DFT results

| crystal | space group | method | elastic tensor component C11 [GPa] | elastic tensor component C12 [GPa] | elastic tensor component C13 [GPa] | elastic tensor component C33 [GPa] | elastic tensor component C44 [GPa] | elastic tensor component C66 [GPa] |
|---|---|---|---|---|---|---|---|---|
| Au4Ca5Pd | P4/mmm, no. 123 | r2SCAN | 87.6 | 39.0 | 43.5 | 82.0 | 25.4 | 23.9 |